Ba/Sr site exchange in Ba₃Nb₂O₉Sr (space group No. 176) (charge: 0) was studied in r2SCAN, where its E_f (close antisite pair) equals 0.81 eV.

Within r2SCAN+rVV10, Sb/Zn site exchange in La₆Sb₂Zn (space group No. 189) (charge: 0) is found to have an E_f (close antisite pair) of 0.57 eV.

In/Ni site exchange in In₄LaNi (space group No. 63) (charge: 0) was studied in r2SCAN, where its E_f (close antisite pair) equals 1.57 eV.

Within r2SCAN, Hf/Mn site exchange in HfMn₂Pt₉ (space group No. 123) (charge: 0) is found to have an E_f (close antisite pair) of -0.10 eV.

Within r2SCAN, Ba/N site exchange in BaN₂ (space group No. 15) (charge: 0) is found to have an E_f (close antisite pair) of 6.88 eV.

Within r2SCAN, Mn and Ti on each other's sites in TiMn2Pt (space group P4/mmm) (charge: 0) is found to have an E_f (close antisite pair) of 0.59 eV.

Sr/Zn site exchange in SrZn₁₃ (space group No. 226) (charge: 0) was studied in r2SCAN (remark: ends as another defect, in which an exchanged atom lies far from the site that it was given), where its E_f (close antisite pair) equals 2.42 eV.